Q: What does r2SCAN give for Mg2Zn [I4/mcm]?
A: The energy above hull is 5 meV/atom, the cohesive energy is 1.71 eV/atom, the states at Fermi level is 0.37 per eV per atom, the unenhanced Sommerfeld coefficient is 2.61 mJ/(mol K²) and the density is 3.25 g/cm³.